Calculated properties

R-3 ZnTiO3(10-14) on I4/mcm Ba3SiO5(112)
functional: r2SCAN+rVV10
work of separation: 0.77 J m⁻²
closest atomic contact across the interface: 1.81 Å
interface dipole potential step ΔV: 1.73 eV

amorphous Ca70Ti30 alloy
functional: r2SCAN meta-GGA
remark: a learned potential made the glass; the alloy has partly unmixed
Kubo-Greenwood dc resistivity at T = 300 K: 117 μΩ-cm

spinel magnesium ferrite
functional: HSE06 hybrid DFT
ε∞: 4.29
optical refractive index: 2.07
optical anisotropy Δn: 0.000
optical reflectivity at photon energies below Eg: 0.122
αe: 9.48 Å³ per formula unit
experiment: refractive index 2.38 (magnesioferrite, approximate, artificial)

In3HfTi12 in No. 44
functional: GGA-PBEsol
atomic volume: 18 Å³/atom

xenotime YPO4 in I41/amd, gap: HSE06, wavelength: 589, thickness: 500
functional: r2SCAN with independent particles and HSE06's gap, where absorption reaches 1 per μm
remark: by direct transitions alone, 0.21 eV above the indirect gap
photon energy at which the absorption coefficient reaches 1 μm⁻¹: 8.03 eV

Be8Na6O11 in No. 2, (10-1)-oriented surface
functional: r2SCAN meta-GGA
surface ionization energy: 3.1 eV

BiNa3O3 in No. 217, electrons as charge carriers
functional: HSE06+SOC
remark: The electrons are so heavy that they may hop rather than move in bands, which the calculation assumes
thermopower at 600 K for a doping level of 1e+18 cm⁻³: -744 uV/K
thermopower at 600 K for a doping level of 1e+19 cm⁻³: -546 uV/K
thermopower at 600 K for a doping level of 1e+20 cm⁻³: -347 uV/K
thermopower at 600 K for a doping level of 1e+21 cm⁻³: -138 uV/K

MnBr2F8 in No. 2
functional: r2SCAN+rVV10
calculated band-gap energy: 1.0 eV

AlGa2N2P in No. 186, -4.5% [1-100] uniaxial strain, lateral dimensions fixed
functional: r2SCAN+rVV10
near-Fermi-level density of states (DOS, window half-width ≈ 0.4 eV): 0.054 states/eV per atom
elastic strain energy: 21.59 meV/atom
uniaxial stress σ (positive in tension): -11.18 GPa

CaNiP2O7 in P-1
functional: r2SCAN+U
G: 48.4 GPa
modulus of elasticity in tension: 122 GPa
Poisson's coefficient ν: 0.26
density: 3.64 g/cm^3
bulk modulus: 80.5 GPa
universal anisotropy factor AU: 1.3

calcium oxide
functional: HSE06 hybrid DFT
calculated band-gap energy: 5.3 eV
experiment: band gap 7.0 eV

Cu2YbSi2 in No. 139
functional: r2SCAN meta-GGA
ytterbium 5d density of states at the Fermi energy per eV per ytterbium atom: 0.35
ytterbium 4f density of states at the Fermi energy per eV per ytterbium atom: 1.30
copper 3d density of states at the Fermi energy per eV per copper atom: 0.098
silicon 3p density of states at the Fermi energy per eV per silicon atom: 0.28

AuO2H in No. 2
functional: r2SCAN meta-GGA
average QTAIM charge of Au: 1.26 e
average QTAIM charge of O: -0.96 e
average QTAIM charge of H: 0.65 e

Ga4SrSe7 in No. 31
functional: Boltzmann equation in r2SCAN+rVV10
proportion of κL due to wave-like phonon tunnelling at 300 K (Boltzmann equation, r2SCAN): 15.65 %
κL anisotropy (max/min) at 300 K from the r²SCAN phonon BTE: 2.06
smallest principal value of the lattice thermal conductivity tensor at 300 K from the Boltzmann transport equation with r²SCAN: 0.59 W m⁻¹ K⁻¹
mean relative phonon linewidth at 300 K (BTE, r2SCAN): 2.08 %
lattice thermal conductivity (κxx + κyy + κzz)/3 at 300 K (r2SCAN, BTE): 0.96 W m⁻¹ K⁻¹

Fe5O13P3 in No. 11
functional: r2SCAN+U
mean Bader basin volume V_Bader of Fe: 10.4 Å3
mean Bader basin volume V_Bader of P: 2.8 Å3
mean Bader basin volume V_Bader of O: 14.6 Å3

RuLaBa2O6 in No. 12
functional: r2SCAN meta-GGA
Ru 4d orbital occupancy per atom: 5.5
normalized first moment of the occupied Ru 4d projected density of states about the VBM: -4.03 eV
O 2p orbital occupancy per atom: 5.0
normalized first moment of the occupied O 2p projected density of states about the VBM: -2.34 eV

MoYN3 in No. 63, for T = 600 K
functional: r2SCAN meta-GGA
third-order anharmonic force in classically sampled thermal configurations as a percent of the harmonic force: 18
four-phonon scattering as a percentage of all scattering of heat-carrying phonons: 7
percentage contribution of tunneling to thermal conductivity: 6

Al3Au4AgCa2 in No. 115
functional: r2SCAN meta-GGA
absorption cross section per particle volume (C_abs/V) for a small sphere immersed in water, 400 to 700 nm: 28 μm²/μm³
absorption cross section per particle volume (C_abs/V) for a small sphere immersed in water, 700 to 1350 nm: 3.3 μm²/μm³

LiRbSeCl6 in No. 149
functional: r2SCAN+rVV10 shifted to the HSE06 gap
no(589 nm): 2.12
refractive index nc at 589 nm: 2.08

GdAlO3 (001) covered by YMg (110)
functional: r2SCAN+rVV10
closest atomic contact across the interface: 2.12 Å
interface dipole potential step ΔV: 0.81 eV

BeZnSe2 in No. 33
functional: r2SCAN meta-GGA
remark: signs depend on the cell's orientation
SHG tensor component d33: -14.2 pm/V
SHG tensor component d32: 5.72 pm/V
SHG tensor component d31: 4.68 pm/V

MgBi2O5 in No. 61
functional: r2SCAN shifted to the HSE06 gap
refractive index n (λ → ∞): 2.26
ε∞: 5.12
refractive index n (λ = 589 nm): 2.48
static electronic birefringence: 0.044
birefringence value (Δn) at λ = 589 nm: 0.114
optical absorption edge at 1 μm⁻¹ (direct transitions only): 2.27 eV

CuCeNaTe3 in No. 63
functional: r2SCAN+rVV10
Vzz at the Na nucleus: -0.26 ×10²¹ V/m²
EFG asymmetry (Na): 0.12
Na quadrupolar coupling constant CQ (absolute value): 0.648 MHz
position of the highest-frequency peak in the sodium NQR spectrum: 0.325 MHz
Vzz at the Cu nucleus: -0.31 ×10²¹ V/m²
EFG asymmetry (Cu): 0.54

Ca7In3N2 in Cmmm
functional: r2SCAN meta-GGA
stiffness matrix element C11: 94.4 GPa
stiffness matrix element C12: 24.0 GPa
stiffness matrix element C13: 32.5 GPa
stiffness matrix element C22: 70.6 GPa
stiffness matrix element C23: 38.4 GPa
stiffness matrix element C33: 81.1 GPa